Simulation summary

Ba5Pt2O9 (P321), K on Ba's site, site 2d at 1/3 2/3 0.25 / HSE06 (remark: further charges may be stable) / acceptor ionization energy (0/−): 0.62 eV / (0/−) charge transition level below the CBM: 3.06 eV